With r2SCAN+rVV10 with HSE06 band edges, we obtain for Pnma BaCu2Se2(001) on Pmc21 AlGaN2(010) [wurtzite (10-10)] a VBM of BaCu2Se2 relative to AlGaN2 of 1.36 eV and a CBM of BaCu2Se2 relative to AlGaN2 of -1.34 eV.
With r²SCAN, we obtain for rhombohedral Ca2BiInO6 (R-3, No. 148) a Bi quadrupolar coupling constant CQ (absolute value) of 52.8 MHz, a highest nuclear quadrupole resonance frequency of bismuth of 8.80 MHz, a principal EFG component Vzz at the In site of 4.64 ×10²¹ V/m², an electric field gradient asymmetry η at the indium nucleus of 0.00, an In quadrupolar coupling constant CQ (absolute value) of 86.6 MHz and a highest nuclear quadrupole resonance frequency of indium of 14.4 MHz.
Calculations on orthorhombic Ni3Pd13 (Amm2, No. 38) with r2SCAN+DMFT at 600 K with a fixed double counting yield a magnetic-ion contribution to the states at the poorer edge of the DMFT gap (0 if there is no gap or a wide band sets it) of 0.00 %.
With r2SCAN+rVV10 with HSE06 band edges, we obtain for tetragonal BaTiO3(110) on top of ZnSe(110) a VBM of BaTiO3 relative to ZnSe of -2.60 eV and a CBM of BaTiO3 relative to ZnSe of -1.65 eV.
Calculations on Sr3AlN3 (P63/m) with r²SCAN yield a mean phonon frequency ⟨ω⟩ for Sr atoms of 133 cm-1, a mean phonon frequency ⟨ω⟩ for Al atoms of 405 cm-1 and a mean phonon frequency ⟨ω⟩ for N atoms of 403 cm-1.
With DSH, we obtain for monoclinic LaBrClI (Pm, No. 6) a calculated smallest direct gap of 4.767 eV.
Calculations on monoclinic Ag2Al2Te3Se (C2, No. 5) with r2SCAN+rVV10 yield an E_above_hull of 15 meV/atom, an E_coh of 3.47 eV per atom, a ρ of 5.30 g/cm³ and a ΔHf (incl. SOC) of -0.459 eV per atom.
With PBEsol+DMFT, we obtain for Ni3Cu (P4/mmm) a maximum long-time d-shell magnetic moment in the paramagnetic phase of 0.308 μ_B, a max. instantaneous d moment of 1.028 μ_B and a mass enhancement factor of 2.221.
Calculations on Mn2GaO4 (P4122) with r2SCAN+U yield a spacing between the uppermost valence band and the next one of like spin of 0.00 eV.
With r²SCAN, we obtain for tetragonal Ca2Pd4Ge3Si (P-4m2, No. 115) a lightness (L*) of 86, an a* (CIELAB colour) of -2, a b* of 15 and a CIE 1976 a,b chroma of 15.
With SevenNet-0 (machine-learned potential), we obtain for triclinic CuClI (P-1, No. 2) a bulk modulus B of 8 GPa.
Calculations on orthorhombic Mg5PtAu2 (Pbam, No. 55) with r²SCAN yield a g(EF) of 0.33 per eV per atom.
Calculations on electrons in Ag2GeTe3 (Cmc21) with r2SCAN with spin–orbit coupling (remark: The undoped crystal's own electrons and holes change the coefficient by 10 μV/K or more up to 10¹⁹ per cm³ at 600 K and up to 10²⁰ at 900 K, and the second set's often at heavier doping and lower temperature too. Those values hang on the gap, and on giving electrons and holes the same relaxation time. r2SCAN usually makes a gap too narrow. HSE06 gives these bands a gap of 0.44 eV) yield a S (900 K, doping 1e+18 cm⁻³) of -9 uV/K, a S (900 K, doping 1e+19 cm⁻³) of -46 uV/K, a S (900 K, doping 1e+20 cm⁻³) of -200 uV/K and a S (900 K, doping 1e+21 cm⁻³) of -107 uV/K.
Calculations on orthorhombic SrPdPtAl5 (Imm2, No. 44) with r²SCAN yield a Pd quadrupolar coupling constant CQ (absolute value) of 9.27 MHz and a highest nuclear quadrupole resonance frequency of palladium of 2.78 MHz.
With r²SCAN, we obtain for monoclinic Ti3Rh2Pt2 (C2/m, No. 12) a length of lattice vector a of 8.532 Å, a unit-cell edge length b of 3.896 Å, a lattice parameter c of 6.538 Å, a ρ of 11.66 g/cm³, a mean NN distance of 2.596 Å and a conventional unit cell angle β of 104.2 degrees.
Calculations on orthorhombic Sr2AlZrS5 (Cmc21, No. 36) with HSE yield a calculated electronic band gap of 0.00 eV.